First-principles data

Within r2SCAN with HSE06 band edges, lithium at an interstitial site (Li_i) in MgO (at the chemical potential limit most favorable to the defect) is found to have a formation energy with the Fermi level at midgap of 2.05 eV.
In on Cd's site in CdZnS2 (space group Pna21) (in the growth that favours it most) was studied in r2SCAN with HSE06 band edges (remark: further charges may be stable), where its formation energy with the Fermi level at midgap equals -0.29 eV.
Substitutional fluorine on the oxygen site (FO) in CaY2ZrO6 (space group R3) (9b (0.06 0.67 0.27), allowed μ_i giving the lowest defect E_form) was studied in r2SCAN with HSE06 band edges (remark: further charges may be stable), where its formation energy with the Fermi level at midgap equals -0.88 eV.
An aluminum-on-silicon antisite (AlSi) in Al2Si2O7 (space group C2/c) (at the chemical potential limit most favorable to the defect) was studied in r2SCAN with HSE06 band edges, where its formation energy with the Fermi level at midgap equals 0.28 eV.
Fe on Sc's site in Sc2Se2S (space group C2/m) (site 4g at 0 0.34 0, in the growth that favours it most) was studied in r2SCAN with HSE06 band edges, where its formation energy with the Fermi level at midgap equals 0.69 eV.
Substitutional nitrogen on the oxygen site (NO) in cubic perovskite BaZrO3 (at the chemical potential limit most favorable to the defect) was studied in r2SCAN with HSE06 band edges, where its formation energy with the Fermi level at midgap equals 1.43 eV.
Within r2SCAN with HSE06 band edges, substitutional erbium on the silicon site (ErSi) in zincblende Ge0.5Si0.5 (at the chemical potential limit most favorable to the defect) is found to have a formation energy with the Fermi level at midgap of 3.59 eV.
Hydrogen at an interstitial site (H_i) in ordered Hg0.25Cd0.75Te (space group P-43m) (at the chemical potential limit most favorable to the defect) was studied in r2SCAN+rVV10 with HSE06 band edges (remark: further charges may be stable), where its formation energy with the Fermi level at midgap equals 1.64 eV.
An aluminum-on-gallium antisite (AlGa) in ordered Ga0.875Al0.125Sb (space group F-43m) (at (0.0, 0.25, 0.25), Wyckoff 24g, synthesis conditions most conducive to this defect) was studied in r2SCAN+rVV10 with HSE06 band edges, where its formation energy with the Fermi level at midgap equals 0.04 eV.
Within r2SCAN+rVV10 with HSE06 band edges, substitutional fluorine on the sulfur site (FS) in ordered Mg0.25Hg0.75S (space group P-43m) (at the chemical potential limit most favorable to the defect) is found to have a formation energy with the Fermi level at midgap of 1.05 eV.
Within r2SCAN with HSE06 band edges, substitutional carbon on the antimony site (CSb) in half-Heusler TiCoSb (at the chemical potential limit most favorable to the defect) is found to have a formation energy with the Fermi level at midgap of 4.76 eV.
A rubidium-on-bismuth antisite (RbBi) in Rb2Bi2(SeO3)3F2 (space group Cm) (2a (0.71, 0, 0.18), allowed μ_i giving the lowest defect ΔH_f) was studied in r2SCAN with HSE06 band edges (remark: further charges may be stable), where its formation energy with the Fermi level at midgap equals -0.23 eV.
Substitutional fluorine on the oxygen site (FO) in rutile HfO2 (at the chemical potential limit most favorable to the defect) was studied in r2SCAN with HSE06 band edges, where its formation energy with the Fermi level at midgap equals -1.31 eV.
Within r2SCAN with HSE06 band edges, Li on Sr's site in SrSeO3 (space group P21/m) (in the growth that favours it most) (remark: further charges may be stable) is found to have a formation energy with the Fermi level at midgap of 0.46 eV.
Within r2SCAN with HSE06 band edges, a silicon-on-beryllium antisite (SiBe) in BeZnSi2As4 (space group I-4) (at the chemical potential limit most favorable to the defect) (remark: further charges may be stable) is found to have a formation energy with the Fermi level at midgap of 1.46 eV.
A vacancy on the arsenic sublattice (VAs) in ordered GaAs0.875P0.125 (space group F-43m) (4a (0, 0, 0), allowed μ_i giving the lowest defect ΔH_f) was studied in r2SCAN with HSE06 band edges (remark: further charges may be stable), where its formation energy with the Fermi level at midgap equals 2.66 eV.